DFT results

crystal & space group & functional & result \\
\hline
Mg4Pd2In3 & C2/m & r2SCAN meta-GGA & unscreened plasma energy of free electrons 5.34 eV; least unscreened plasma energy over polarisations 4.54 eV; lowest plasmon 12.14 eV; plasmonic quality −ε1/ε2 at 633 nm 0.62; sunlight absorbed by an opaque piece 30 %; daylight through a 10 nm film 23 % \\
ScTiBe2Si2 & P-3m1 & r2SCAN meta-GGA & unscreened plasma energy of free electrons 4.13 eV; least unscreened plasma energy over polarisations 3.84 eV; lowest plasmon 17.63 eV; sunlight absorbed by an opaque piece 48 %; daylight through a 10 nm film 25 %; width of hyperbolic range 0.00 eV \\
Ba3Ir4In4 & I-43m & r2SCAN meta-GGA & unscreened plasma energy of free electrons 2.68 eV; lowest plasmon 10.88 eV; plasmonic quality −ε1/ε2 at 633 nm 0.01; sunlight absorbed by an opaque piece 50 %; daylight through a 10 nm film 39 %; mean interband ε2 from 800 to 2500 nm 24 \\
PtCu2Sn8 & C2/m & r2SCAN meta-GGA & unscreened plasma energy of free electrons 4.16 eV; least unscreened plasma energy over polarisations 3.81 eV; lowest plasmon 13.56 eV; plasmonic quality −ε1/ε2 at 633 nm 0.48; sunlight absorbed by an opaque piece 30 %; daylight through a 10 nm film 16 % \\
LaIr2PdAl4 & R-3m & r2SCAN meta-GGA & unscreened plasma energy of free electrons 4.25 eV; least unscreened plasma energy over polarisations 2.68 eV; lowest plasmon 16.15 eV; plasmonic quality −ε1/ε2 at 633 nm 0.18; sunlight absorbed by an opaque piece 41 %; daylight through a 10 nm film 29 % \\
Sc2Pt4Si3 & Cmce & r2SCAN meta-GGA & unscreened plasma energy of free electrons 2.99 eV; least unscreened plasma energy over polarisations 2.93 eV; lowest plasmon 19.55 eV; sunlight absorbed by an opaque piece 47 %; daylight through a 10 nm film 29 %; width of hyperbolic range 0.00 eV \\
SrAu2Zn2 & I4/mmm & r2SCAN meta-GGA & unscreened plasma energy of free electrons 5.94 eV; least unscreened plasma energy over polarisations 4.97 eV; lowest plasmon 10.13 eV; plasmonic quality −ε1/ε2 at 633 nm 1.0; sunlight absorbed by an opaque piece 28 %; daylight through a 10 nm film 28 % \\
ordered NbW1.5Mo1.5 & Immm & r2SCAN meta-GGA & unscreened plasma energy of free electrons 7.30 eV; least unscreened plasma energy over polarisations 6.94 eV; lowest plasmon 10.65 eV; plasmonic quality −ε1/ε2 at 633 nm 0.11; sunlight absorbed by an opaque piece 35 %; daylight through a 10 nm film 18 % \\
TaSe3 & Pmmn & r2SCAN+rVV10 & unscreened plasma energy of free electrons 3.38 eV; least unscreened plasma energy over polarisations 0.79 eV; lowest plasmon 20.65 eV; sunlight absorbed by an opaque piece 61 %; daylight through a 10 nm film 41 %; width of hyperbolic range 0.64 eV \\
MgAg2Sn & P4/mmm & r2SCAN meta-GGA & unscreened plasma energy of free electrons 6.85 eV; least unscreened plasma energy over polarisations 4.60 eV; lowest plasmon 10.41 eV; plasmonic quality −ε1/ε2 at 633 nm 0.05; sunlight absorbed by an opaque piece 28 %; daylight through a 10 nm film 13 % \\
MgAu6In & I4/mmm & r2SCAN meta-GGA & unscreened plasma energy of free electrons 7.72 eV; least unscreened plasma energy over polarisations 7.14 eV; plasmonic quality −ε1/ε2 at 633 nm 1.4; sunlight absorbed by an opaque piece 22 %; daylight through a 10 nm film 37 %; width of hyperbolic range 0.00 eV \\
MnCoRh4Ga2 & P4/mmm & r2SCAN meta-GGA & unscreened plasma energy of free electrons 4.07 eV; least unscreened plasma energy over polarisations 3.98 eV; lowest plasmon 14.63 eV; sunlight absorbed by an opaque piece 45 %; daylight through a 10 nm film 19 %; width of hyperbolic range 0.00 eV \\
Sr3Ru4Ga4 & I-43m & r2SCAN meta-GGA & unscreened plasma energy of free electrons 1.57 eV; lowest plasmon 12.57 eV; plasmonic quality −ε1/ε2 at 633 nm 0.59; sunlight absorbed by an opaque piece 41 %; daylight through a 10 nm film 40 %; mean interband ε2 from 800 to 2500 nm 50 \\
K3CeSn2Se6 & C2/m & r2SCAN+rVV10 & unscreened plasma energy of free electrons 1.45 eV; least unscreened plasma energy over polarisations 0.14 eV; lowest plasmon 0.51 eV; width of clear window above plasmon 0.00 eV; sunlight absorbed by an opaque piece 74 %; daylight through a 10 nm film 68 % \\
Ba2SrPd4Sb3 & P-4m2 & r2SCAN+rVV10 & unscreened plasma energy of free electrons 2.92 eV; least unscreened plasma energy over polarisations 2.21 eV; lowest plasmon 11.93 eV; sunlight absorbed by an opaque piece 55 %; daylight through a 10 nm film 42 %; width of hyperbolic range 0.00 eV \\
Au4InGe & C2/m & r2SCAN meta-GGA & unscreened plasma energy of free electrons 4.40 eV; least unscreened plasma energy over polarisations 3.44 eV; lowest plasmon 10.49 eV; plasmonic quality −ε1/ε2 at 633 nm 0.62; sunlight absorbed by an opaque piece 30 %; daylight through a 10 nm film 21 % \\